Computed values

[MACE-MPA-0 (machine-learned potential)] Rb₂Li₂ZrS₄ in P1, No. 1: volume = 28.5 Å³ per atom